We ran r2SCAN+rVV10 on the Cu2ZnSiTe2Se2(112) surface (Fmm2) and found that its E_surf is 0.53 J m⁻².

We ran DFT (r2SCAN) on the Mn7Fe(311) surface (Fm-3m) and found that its E_surf is 2.04 J m⁻².

We ran DFT-PBEsol on the (11-2) surface of Ti2Ir3Ga (C2/m) and found that its E_surf is 2.01 J m⁻².

When the W2N3(11-23) surface (P63/mcm) is calculated with DFT (r2SCAN), the E_surf is 2.49 J m⁻².